Simulation summary

Crystal  Symmetry  Case  Method  Remark  Result
SnHf$_{3}$O$_{8}$  P2  V$_\text{Hf}$ defect, on the 1a site, fractional coordinates 0, 0, 0  HSE  -  trap level E$_{t}$ − E$_{v}$ (4+/3+) 0.08 eV; trap depth E$_{c}$ − E$_{t}$ (4+/3+) 5.43 eV; trap level E$_{t}$ − E$_{v}$ (+/-) 1.75 eV; trap depth E$_{c}$ − E$_{t}$ (+/-) 3.75 eV; trap level E$_{t}$ − E$_{v}$ (-/4-) 2.08 eV; trap depth E$_{c}$ − E$_{t}$ (-/4-) 3.43 eV
C-type dysprosium oxide  -  Dy$_\text{i}$ defect  r2SCAN with HSE06 band edges  4f levels left out  trap level E$_{t}$ − E$_{v}$ (3+/2+) 3.91 eV; trap depth E$_{c}$ − E$_{t}$ (3+/2+) 1.57 eV; trap level E$_{t}$ − E$_{v}$ (2+/+) 4.56 eV; trap depth E$_{c}$ − E$_{t}$ (2+/+) 0.92 eV; trap level E$_{t}$ − E$_{v}$ (+/0) 4.64 eV; trap depth E$_{c}$ − E$_{t}$ (+/0) 0.84 eV